DFT results

With DFT (PBEsol), we obtain for the (111) W2AlB2 surface (#65) a surface formation energy of 2.68 J/m². Calculations on the (001) SrBiFeTiO6 surface (#7) with DFT (r2SCAN) yield a surface formation energy of 0.98 J/m². With DFT (r2SCAN), we obtain for the (010) Co4Ni surface (#11) a surface formation energy of 2.28 J/m². Calculations on the (100) surface of wurtzite-derived Mg2SbN3 (Cmc21) with DFT (r2SCAN) yield a surface formation energy of 1.41 J/m². Calculations on the (10-11) PtCu6 surface (#148) (12.9 Å film) with MEAM (force field) yield a surface formation energy of 1.41 J/m². With vdW-DF2, we obtain for the (101) VIr2 surface (#141) (3.7 Å film) (remark: doubtful: it includes the strain energy of another functional's geometry) a surface formation energy of 2.21 J/m². With r2SCAN+rVV10, we obtain for the (100) ordered MgTe0.75S0.25 surface (#25) a surface formation energy of 0.49 J/m². Calculations on the (100) ordered W0.5Mo0.5O3 surface (#14) with r2SCAN+U (remark: perhaps lowered by a distortion) yield a surface formation energy of 0.53 J/m². With DFT (r2SCAN), we obtain for the (111) PtS surface (#84) a surface formation energy of 1.21 J/m². Calculations on the (10-10) Pd3InGa2 surface (#191) with DFT (r2SCAN) yield a surface formation energy of 1.13 J/m². Calculations on the (010) surface of Cs2MgTe2 (Ibam) with r2SCAN+rVV10 yield a surface formation energy of 0.18 J/m². With HSE12s, we obtain for the (100) Hf2RuSi2 surface (#127) (9.4 Å film) (remark: doubtful: it includes the strain energy of another functional's geometry) a surface formation energy of 2.56 J/m². With DFT (r2SCAN), we obtain for the (11-21) ordered Mg0.2Zn0.8S surface (#156) a surface formation energy of 0.60 J/m². With DFT (r2SCAN), we obtain for the (130) CaCr4C4 surface (#87) a surface formation energy of 1.65 J/m². With DFT (r2SCAN), we obtain for the (233) surface of FeCoB (Ima2) a surface formation energy of 2.77 J/m². Calculations on the (11-20) Sn3Te2Se surface (#156) with r2SCAN+rVV10 yield a surface formation energy of 0.43 J/m².